compound & space group & method & result \\
\hline
Y$_2$Ag$_3$MgSe$_6$ & #12 & r²SCAN & Bader partial charge averaged over Ag sites 0.44 e; Bader partial charge averaged over Y sites 1.96 e; Bader partial charge averaged over Mg sites 1.67 e; Bader partial charge averaged over Se sites -1.15 e \\
Rb2Sc2USe6 & C2/m & r2SCAN+rVV10 & Bader partial charge averaged over Rb sites 0.81 e; Bader partial charge averaged over Sc sites 1.82 e; Bader partial charge averaged over U sites 1.99 e; Bader partial charge averaged over Se sites -1.21 e \\
K$_2$NaAlAs$_2$ & #72 & r2SCAN+rVV10 & Bader partial charge averaged over K sites 0.75 e; Bader partial charge averaged over Na sites 0.79 e; Bader partial charge averaged over Al sites 1.94 e; Bader partial charge averaged over As sites -2.11 e \\
Sr$_5$Sn$_2$As$_6$ & #55 & r2SCAN+rVV10 & Bader partial charge averaged over Sr sites 1.43 e; Bader partial charge averaged over Sn sites 0.60 e; Bader partial charge averaged over As sites -1.39 e \\
TlWOCl4 & C2/m & r2SCAN+U+rVV10 & Bader partial charge averaged over Tl sites 0.76 e; Bader partial charge averaged over W sites 2.60 e; Bader partial charge averaged over O sites -1.12 e; Bader partial charge averaged over Cl sites -0.56 e \\
ZrGeTe & #129 & r²SCAN & Bader partial charge averaged over Zr sites 1.62 e; Bader partial charge averaged over Ge sites -0.65 e; Bader partial charge averaged over Te sites -0.96 e \\
MgPd3H & Pm-3m & r²SCAN & Bader partial charge averaged over Mg sites 1.61 e; Bader partial charge averaged over Pd sites -0.51 e; Bader partial charge averaged over H sites -0.09 e \\
SrCo$_3$Si$_7$ & #167 & r²SCAN & Bader partial charge averaged over Sr sites 1.23 e; Bader partial charge averaged over Co sites -0.60 e; Bader partial charge averaged over Si sites 0.08 e \\
C19H15N3OS & P21 & r2SCAN+rVV10 & Bader partial charge averaged over C sites 0.21 e; Bader partial charge averaged over H sites 0.07 e; Bader partial charge averaged over O sites -1.19 e; Bader partial charge averaged over N sites -1.35 e; Bader partial charge averaged over S sites 0.19 e \\
LaPt$_2$P$_2$ & #129 & r²SCAN & Bader partial charge averaged over La sites 1.67 e; Bader partial charge averaged over Pt sites -0.62 e; Bader partial charge averaged over P sites -0.22 e \\
Li$_3$CuFe$_2$O$_6$ & #12 & r2SCAN+U & Bader partial charge averaged over Li sites 0.90 e; Bader partial charge averaged over Cu sites 1.36 e; Bader partial charge averaged over Fe sites 1.88 e; Bader partial charge averaged over O sites -1.31 e \\
Sr3Al2Sb4 & C2/m & r2SCAN+rVV10 & Bader partial charge averaged over Sr sites 1.42 e; Bader partial charge averaged over Al sites 1.60 e; Bader partial charge averaged over Sb sites -1.86 e \\
Y$_2$PdAg & #225 & r²SCAN & Bader partial charge averaged over Y sites 1.63 e; Bader partial charge averaged over Pd sites -1.84 e; Bader partial charge averaged over Ag sites -1.41 e \\
SrUCl$_6$ & #148 & r2SCAN+U & Bader partial charge averaged over Sr sites 1.66 e; Bader partial charge averaged over U sites 2.46 e; Bader partial charge averaged over Cl sites -0.69 e \\
Tl$_5$InO$_4$ & #12 & r2SCAN+rVV10 & Bader partial charge averaged over Tl sites 0.61 e; Bader partial charge averaged over In sites 1.89 e; Bader partial charge averaged over O sites -1.23 e \\
Sr2Ir3CuSb4 & P-4m2 & r²SCAN & Bader partial charge averaged over Sr sites 1.42 e; Bader partial charge averaged over Ir sites -1.18 e; Bader partial charge averaged over Cu sites -0.03 e; Bader partial charge averaged over Sb sites 0.18 e \\